DFT results

DFT-r2SCAN run on orthorhombic YZr3 (space group Pmmn) finished: stiffness matrix element C44 = 38.7 GPa, stiffness matrix element C55 = 37.1 GPa, stiffness matrix element C66 = 37.1 GPa